| Compound | Symmetry | Theory | Result |
|---|---|---|---|
| monoclinic Li2 Nb1 O6 Ru1 | Pc, monoclinic | DFT (r2SCAN) | cell volume (Z = 2) 202.2 Å³ |
| cubic sodium iodide | Fm3̄m, cubic | DFT-PBE | unit cell volume (Z = 4) 278.4 Å³ |